{"compound": "a-As0.28Sb0.06Te0.52Se0.14", "method": "r2SCAN with HSE06's shift", "remark": "a learned potential made the glass", "refractive index at a wavelength of 1550 nm": 3.881}
{"compound": "a-Ge0.3As0.32Te0.38", "method": "r2SCAN with HSE06's shift", "remark": "a learned potential made the glass", "refractive index at a wavelength of 1550 nm": 4.574}
{"compound": "a-Ge0.47Te0.25Se0.28", "method": "r2SCAN with HSE06's shift", "remark": "a learned potential made the glass", "refractive index at a wavelength of 1550 nm": 4.222}
{"compound": "amorphous Sb48In20Se32", "method": "r2SCAN with HSE06's shift", "remark": "a learned potential made the glass", "refractive index at a wavelength of 1550 nm": 4.995}
{"compound": "amorphous Sb54Ge13Te33", "method": "r2SCAN with HSE06's shift", "remark": "a learned potential made the glass", "refractive index at a wavelength of 1550 nm": 5.654}